Calculated properties

## RbCrHfF$_{7}$ in Amm2, element: Cr
PET-OMat, harmonic (on a structure that the potential relaxed and DFT didn't) results
MLIP ratio of the top to the bottom of the first phonon gap (1 if gapless): 1.06
ZPE (MLIP): 44.1 meV per atom
vibrational entropy at 298 K from a machine-learning potential: 303 J/(mol K)
harmonic vibrational heat capacity at T = 298 K using a machine-learning force field (MLFF): 217 J/(mol K)
average vibrational frequency of Cr from a machine-learning potential: 210 cm-1

## Li$_{4}$Hf$_{16}$Pd$_{17}$Sn$_{17}$ in I$\bar{4}$, element: Sn
PBEsol, harmonic results
upper bound over lower bound of the lowest phononic bandgap from DFT-PBEsol (taken as 1 without a gap): 1.34
ZPE (PBEsol): 28.9 meV per atom
harmonic lattice entropy at 298 K from PBEsol phonons: 1912 J/(mol K)
PBEsol tin phonon band center: 143 cm-1
PBEsol ⟨F⟩ of Sn: 157 N/m
1D u$_{rms}$ (Sn, 0 K, PBEsol): 0.0337 Å